Computed values

ScNi (#221) by PET-OMat-S (machine-learned potential) → cell volume 31.69 Å³, number of formula units Z 1, volume per atom 15.85 Å³